According to DFT-r2SCAN, CoPtGeSi (Pmc2$_{1}$, orthorhombic) has a longest Co–neighbour distance in the first coordination sphere of 2.924 Å.

At the DFT-r2SCAN level, RbDy2AlO5 (R32) (remark: 4f moments left out) shows a magnetic moment per atom of 0.00 Bohr magnetons per atom.